IrPtCu in P3m1 was studied in PBEsol, where its unit cell volume (3 atoms) equals 40.94 Å³.
B3CN3 in R3m was studied in r²SCAN, where its unit cell volume (hexagonal axes, 42 atoms) equals 246.5 Å³.